* WMo3Te8 (P-6m2): rev-vdW-DF2 cell volume V (12 atoms) 304.5 Å³
* ZrTi3N4 (Cmmm): r2SCAN unit-cell volume 163.3 Å³, number of formula units Z 2
* BiTe3 (R3m): PET-OMAD-S (machine-learned potential) cell volume (hexagonal axes) 370.3 Å³, number of atoms in the cell 12
* SrRuO3 (Imma): r2SCAN unit cell volume 242.6 Å³, number of atoms in the cell 20
* FeCo3 (P4/mmm): MACE-MPA-0 (machine-learned potential) unit cell volume 91.21 Å³, number of atoms in the cell 8, volume per atom 11.40 Å³
* V2MoPd (P4/nmm): r2SCAN unit cell volume (8 atoms) 114.1 Å³, volume per atom 14.26 Å³
* PbHg3Te4 (R3m): r2SCAN unit cell volume (hexagonal axes, Z = 3) 920.9 Å³
* K2CrCl4 (P4/mmm): r2SCAN+rVV10 unit cell volume (Z = 1) 201.5 Å³
* LiMgCrF6 (P-31c): r2SCAN+U volume of the unit cell (18 atoms) 185.8 Å³
* Sc2SeS (R3m): PET-OMat-S (machine-learned potential) cell volume V (hexagonal axes) 230.2 Å³, number of formula units Z 3, volume per atom 19.18 Å³
* BaNiRuAs2 (I-4m2): r2SCAN volume of the conventional unit cell (10 atoms) 207.4 Å³, volume per atom 20.74 Å³
* Sr2CuFeN2 (P42/mnm): r2SCAN unit cell volume 210.6 Å³, number of atoms in the cell 12